Computed values

Cu2CoSiTe4 (I-42m, No. 121) by r²SCAN => magnetization M 0.00 Bohr magnetons per atom